Calculated properties

We ran DFT (PBEsol) on ordered BaS0.2Se0.8 (space group Immm) and found that its low-frequency dielectric constant is 14.2. We ran r2SCAN+SOC on electron carriers in Hf2ON2 (space group I4/mmm) and found that its peak thermoelectric power factor per relaxation time at 300 K is 10 ×10¹⁰ W/(m K² s), its peak thermoelectric power factor per relaxation time at 600 K is 20 ×10¹⁰ W/(m K² s) and its peak thermoelectric power factor per relaxation time at 900 K is 30 ×10¹⁰ W/(m K² s). When N on S's site in Tb2Ti2O5S2 (space group I4/mmm) is calculated with HSE06 hybrid DFT (remark: 4f levels left out), the triple donor level (3+/2+) above Ev is 0.50 eV and the triple donor level (3+/2+) below Ec is 1.39 eV. We ran r2SCAN+rVV10 with HSE06 band edges on tetragonal magnesium fluoride (100) on an orthorhombic La3TaO7(001) substrate and found that its valence band offset (MgF2 relative to La3TaO7) is -3.38 eV and its conduction band offset (MgF2 relative to La3TaO7) is 1.32 eV. We ran r2SCAN with the gap of HSE06, with independent particles on IrFeCa2O6 double perovskite and found that its thin-film extinction coefficient (k) at λ = 248 nm is 1.20 and its n_film(248 nm) is 1.90. We ran r2SCAN meta-GGA on ScCo2Sn (space group Fm-3m) and found that its shear modulus of elasticity is 87.3 GPa, its E is 213 GPa, its Poisson coefficient is 0.22, its crystal density is 7.78 g/cc, its incompressibility K is 127 GPa and its A^U is 0.13. We ran HSE06 hybrid DFT on Y2SiS (space group R-3m) and found that its stiffness matrix element C13 is 48.27 GPa, its stiffness matrix element C33 is 130.4 GPa, its stiffness matrix element C44 is 64.62 GPa, its Poisson's ratio νH in the Hill approximation is 0.238, its polycrystalline P-wave velocity is 5.633 km s⁻¹ and its S-wave velocity of the polycrystalline material is 3.303 km s⁻¹. When Ga2RuV5 (space group P-4m2) is calculated with BEEF-vdW, the mean atomic volume is 13.6 Å3/atom. We ran r2SCAN meta-GGA on In2HgPtPd2 (space group Pmc2_1) and found that its calculated band gap is 0.00 eV. We ran r2SCAN meta-GGA on WBaF6 (space group Fm-3m) and found that its lattice constant a is 9.108 Å, its crystal density is 3.826 g/cc, its average nearest-neighbor distance is 2.042 Å, its minimum first-shell coordination distance d_min of Ba is 2.590 Å and its d_max from Ba to its first coordination shell is 2.590 Å. When NbFeSr2O6 (space group P4/mmm) is calculated with r2SCAN+U, the calculated band gap is 2.20 eV. Experimentally, NbFeSr2O6 (cubic double perovskite, Fm-3m) has a band gap of 2.06 eV. When the N_Se defect in In4Se3 (space group Pnnm) (4g (0.35, 0.1, 0), in the defect's most favourable growth limit) is calculated with r2SCAN+rVV10 with HSE06 band edges, the charge-state +1 formation energy (EF at the VB maximum) is 1.28 eV and the charge-state -1 formation energy (EF at the VB maximum) is 2.22 eV. We ran r2SCAN shifted to the HSE06 gap+SOC on TaBiSr2O6 (space group C2/m) and found that its refractive index in the long-wavelength limit is 2.21, its electronic part of the relative permittivity (εel) is 4.90, its refractive index n (λ = 589 nm) is 2.32, its optical birefringence (λ → ∞) is 0.041, its double refraction for 589 nm light is 0.040 and its Abbe value is 13. We ran rev-vdW-DF2 on the neutral Si_Ge defect (next to 2 Ge and 2 Si) in ordered Ge2.5Si4.5C (space group Pm) (32-site supercell, all Δμ = 0 relative to the elemental phases) (remark: doubtful: it includes the strain energy of another functional's geometry) and found that its E_form is -0.22 eV. We ran DFT (PBEsol) on MgCd2Hg3Te6 (space group P3m1) and found that its mean atomic volume is 34.2 Å3/atom. When Gd3MnAlS7 (space group P63) is calculated with r2SCAN meta-GGA, the incompressibility is 63 GPa. We ran r2SCAN meta-GGA on Pd7P2Te (space group I4/mmm) and found that its principal component of the electric field gradient at the phosphorus site is 0.93 ×10²¹ V/m², its asymmetry parameter η of the P EFG tensor is 0.00, its principal component of the electric field gradient at the tellurium site is 11.3 ×10²¹ V/m² and its asymmetry parameter η of the Te EFG tensor is 0.00. We ran optB86b-vdW on the (11-20) surface of BaCa6 (space group R-3) (8.2 Å film) and found that its electron work function is 2.81 eV. We ran r2SCAN meta-GGA on NbCrO4 (space group C2/m) and found that its κ-weighted median phonon MFP (r2SCAN, BTE, 300 K) is 87.6 nm and its τ_4ph⁻¹/τ_tot⁻¹ for heat-carrying modes (r2SCAN-BTE, T = 300 K) is 3.5 %. We ran PET-OMat-S (machine-learned potential) on ordered BeZn0.5Hg0.5Se2 (space group I-4) and found that its formation energy from the elements is -0.60 eV/atom. When Ru(SCN)2 (space group C2/m) is calculated with r2SCAN+rVV10, the calculated band gap is 1.34 eV. We ran r2SCAN with HSE06 band edges on the N_O defect in MoSrO4 (space group P2_1/c) (4e position (0.34, 0.6, 0.01), grown under conditions most conducive to this defect) (remark: further charges may be stable) and found that its charge-state +3 formation energy (EF at the VB maximum) is -3.11 eV, its charge-state +2 formation energy (EF at the VB maximum) is -1.36 eV, its charge-state +1 formation energy (EF at the VB maximum) is 0.48 eV, its charge-state 0 formation energy (EF at the VB maximum) is 2.75 eV and its charge-state -1 formation energy (EF at the VB maximum) is 5.34 eV. We ran r2SCAN meta-GGA on CuAgPO4 (space group P2_1/c) and found that its average on-site force constant of Ag is 56 N/m, its average on-site force constant of Cu is 197 N/m, its average on-site force constant of P is 921 N/m and its average on-site force constant of O is 319 N/m. When anatase-type ZrO2 is calculated with optB88-vdW, the electron effective mass m* is 0.62 m_0. When C2/m Ni3Sn4(100) on P4/nmm ThOS(001), fit 2 is calculated with r2SCAN+rVV10, the smallest cross-interface atomic separation is 2.10 Å and the dipole potential step across the interface is -0.627 eV. We ran r2SCAN meta-GGA on ordered MgSn0.5Ge0.5P2 (space group I-4) and found that its incompressibility K is 66.9 GPa. We ran r2SCAN+SOC on SnSi4Ge4C (space group Cm) (ε_biax = +0.75% in the (100) plane) and found that its mean atomic volume is 20.2 Å3/atom. We ran r2SCAN+rVV10 on ordered Cd0.2Zn0.8Te (space group P3m1) and found that its κL along the highest-κ direction at 300 K (r2SCAN, BTE) is 6.91 W/(m·K). We ran r2SCAN meta-GGA on the Ru_Rh defect in Al3Cu2RhHf3 (space group P31m) (1 of 6 replaced) and found that its D(E) averaged from about 0.4 eV below to about 0.4 eV above EF is 0.588 states/eV per atom. We ran r2SCAN meta-GGA on Zr5SiBi3 (space group P63/mcm) (remark: metallic, and in good metals electrons carry most of the heat) and found that its Pugh's ratio B/G is 1.74, its vl is 4.56 km s⁻¹, its transverse sound velocity is 2.60 km s⁻¹, its Debye-averaged speed of sound is 2.89 km s⁻¹, its Debye temperature TD is 306 K and its minimum lattice contribution to the thermal conductivity is 0.69 W/(m·K). We ran r2SCAN+rVV10 shifted to the HSE06 gap on ThLi2Rb2Te4 (space group C2/m) and found that its calculated absorption threshold measured from the band-gap energy is 0.23 eV, its photon energy at which the direct absorption coefficient reaches 10 μm⁻¹ is 3.05 eV, its absorption coefficient at 589 nm from direct transitions is 0.12 per μm and its maximum theoretical PV efficiency for a 0.5-micrometer-thick absorber (direct absorption only) is 16.2 %. When ThI3Cl (space group C2/m) is calculated with r2SCAN+rVV10, the mean Bader atomic volume of thorium is 22.1 Å³, the mean Bader atomic volume of iodine is 49.0 Å³ and the mean Bader atomic volume of chlorine is 32.0 Å³.